First-principles data

At the r2SCAN+rVV10 level, a vanadium dopant on a Cd site in CdSiP$_2$ (I$\bar{4}$2d) (1/10 substitution) shows a net spin moment of the cell of 3 μB and a largest spin moment on one atom of 2.319 μB.

According to hybrid DFT (HSE06), a neutral missing Cl atom (v$_{\mathrm{Cl}}$) (site 5 of 5) in La$_2$Cl$_5$At (Pm) (cell size N$_{atoms}$ = 32) has a net spin moment of the cell of 1 μB and a largest spin moment on one atom of 0.172 μB.

At the hybrid DFT (HSE06) level, Bi substituting for Te (next to 1 Cd and 3 Hg) in Cd2HgZnTe4 (R3m) (1 in 16) (remark: doubtful: a missing or small moment may come from starting with too little spin, or none) shows a net spin moment of the cell of 0.000 μB and a largest spin moment on one atom of 0.000 μB.

According to r2SCAN+D4, a Cl dopant on a S site (Cl$_{\mathrm{S}}$) (site 2 of 4) in SrB$_2$S$_4$ (Cc) (1/24 substitution) has a net spin moment of the cell of 1 μB and a largest spin moment on one atom of 0.266 μB.

According to r2SCAN+rVV10, Sb substituting for Se (site 3 of 4) in Li2ZnGeSe4 (Pc) (1 in 16) has a net spin moment of the cell of 1 μB and a largest spin moment on one atom of 0.332 μB.

According to DFT-PBEsol, Si substituting for Ni in NiTa2O6 (P42/mnm) (1 in 4) has a net spin moment of the cell of 4 μB and a largest spin moment on one atom of 1.307 μB.

At the DFT (LDA) level, a neutral missing Al atom (v$_{\mathrm{Al}}$) (site 4 of 6) in Al$_6$NP$_4$As (Pm) (cell size N$_{atoms}$ = 48) (remark: doubtful: the moment doesn't fit the electron count, so bands are partly filled on this k-mesh) shows a net spin moment of the cell of 0.663 μB and a largest spin moment on one atom of 0.158 μB.

At the r2SCAN+D3(BJ) level, a Ti dopant on a Sc site (Ti$_{\mathrm{Sc}}$) in ScGeTaO$_6$ (P4$_2$nm) (1/4 substitution) shows a net spin moment of the cell of 1 μB and a largest spin moment on one atom of 0.582 μB.

According to mBEEF, a Sn dopant on a Sb site (Sn$_{\mathrm{Sb}}$) (site 4 of 5) in Ga$_3$Al$_3$PSb$_5$ (Pmm2) (1/10 substitution) (remark: doubtful) has a net spin moment of the cell of 0.120 μB and a largest spin moment on one atom of 0.027 μB.

According to DFT-PBEsol, a Li dopant on a Zn site (Li$_{\mathrm{Zn}}$) in ZnMn$_3$O$_7$ (R$\bar{3}$) (1/4 substitution) (remark: not the ground state) has a net spin moment of the cell of 35 μB and a largest spin moment on one atom of 2.513 μB.

At the DFT-PBEsol level, a Mo dopant on a Cu site (Mo$_{\mathrm{Cu}}$) in chalcopyrite CuAlS$_2$ (I$\bar{4}$2d) (1/8 substitution) shows a net spin moment of the cell of 5 μB and a largest spin moment on one atom of 2.697 μB.

At the DFT (r2SCAN) level, an As dopant on a Se site (As$_{\mathrm{Se}}$) in K$_2$PbSSe (P$\bar{1}$) (1/6 substitution) shows a net spin moment of the cell of 1 μB and a largest spin moment on one atom of 0.381 μB.

At the optB86b-vdW level, a neutral Mo antisite on the Te site (Mo$_{\mathrm{Te}}$) in ordered MoS$_{1.5}$Te$_{0.5}$ (C2/m) (cell size N$_{atoms}$ = 24) shows a net spin moment of the cell of 2 μB and a largest spin moment on one atom of 1.769 μB.

According to PBEsol+SOC, Lu substituting for Nb in fergusonite LaNbO4 (C2/c) (1 in 4) has a net spin moment of the cell of 1.978 μB, a largest spin moment on one atom of 0.490 μB and a largest orbital moment on one atom, in size of 0.041 μB.

At the DFT-PBEsol level, Ga substituting for N in CuBC4N4 (P-43m) (1 in 16) shows a net spin moment of the cell of 2 μB and a largest spin moment on one atom of 0.752 μB.

At the r2SCAN+rVV10 level, a Zr dopant on a Ca site (Zr$_{\mathrm{Ca}}$) in cubic antiperovskite Ca$_3$GeO (Pm$\bar{3}$m) (1/21 substitution) shows a net spin moment of the cell of 1.926 μB and a largest spin moment on one atom of 0.809 μB.

According to PBEsol+U, a vanadium dopant on a Zn site in rock-salt ZnO (Fm$\bar{3}$m) (6.25% V-doped) has a net spin moment of the cell of 2.926 μB and a largest spin moment on one atom of 2.643 μB.

At the DFT (r2SCAN) level, a neutral missing Ir atom (v$_{\mathrm{Ir}}$) (site 1 of 2) in CrIr$_2$Rh (I$\bar{4}$m2) (cell size N$_{atoms}$ = 32) (remark: doubtful) shows a net spin moment of the cell of 15.98 μB.

According to DFT-PBEsol, a neutral S antisite on the P site (S$_{\mathrm{P}}$) in CoPS (Pmn2$_1$) (cell size N$_{atoms}$ = 24) (remark: doubtful) has a net spin moment of the cell of 0.236 μB and a largest spin moment on one atom of 0.062 μB.

According to DFT (r2SCAN), a Si dopant on an As site (Si$_{\mathrm{As}}$) in ordered CsSrP$_{0.5}$As$_{0.5}$ (P4mm) (12.5% Si-doped) has a net spin moment of the cell of 1 μB.

According to AK13, a neutral Al vacancy in Sc3InAl2N6 (P-3m1) (48-atom cell) (remark: doubtful: the moment doesn't fit the electron count, so bands are partly filled on this k-mesh) has a net spin moment of the cell of 2.486 μB and a largest spin moment on one atom of 0.285 μB.

At the DFT (r2SCAN) level, a neutral Cd vacancy (site 2 of 2) in Cd2ZnS3 (Pmn21) (24-atom cell) (remark: doubtful: the moment doesn't fit the electron count, so bands are partly filled on this k-mesh) shows a net spin moment of the cell of 1.564 μB and a largest spin moment on one atom of 0.282 μB.

At the DFT (r2SCAN) level, a neutral vacancy on the O sublattice in double perovskite Ba$_2$CoO$_6$Re (supercell of 40 atoms) (remark: not the ground state; doubtful) shows a net spin moment of the cell of 6 μB and a largest spin moment on one atom of 2.496 μB.

At the DFT-PBEsol level, a neutral Nb antisite on the Sn site (Nb$_{\mathrm{Sn}}$) (4-fold site) in Nb$_4$Pt$_5$Sn$_5$ (I$\bar{4}$) (cell size N$_{atoms}$ = 28) shows a net spin moment of the cell of 0.991 μB and a largest spin moment on one atom of 0.297 μB.